Simulation summary

crystal & symmetry & system & theory & ρ [g/cm³] & cohesive energy [eV/atom] & electronic DOS g(E$_{F}$) [per eV per atom] \\
\hline
Al$_{2}$B$_{5}$ & Pmmm, No. 47 & nonmagnetic calculation & r2SCAN & 2.91 & 5.46 & 0.14 \\